DFT results

Calculations on BaPdZnIn (R3m) with DFT (r2SCAN) yield a mean Bader charge (Ba) of 1.23 e, a mean Bader charge (Pd) of -0.97 e, a mean Bader charge (Zn) of -0.02 e and a mean Bader charge (In) of -0.24 e.
Calculations on Sr2HgP2 (Cmc2_1) with r2SCAN+rVV10 yield a mean Bader charge (Sr) of 1.43 e, a mean Bader charge (Hg) of -0.13 e and a mean Bader charge (P) of -1.37 e.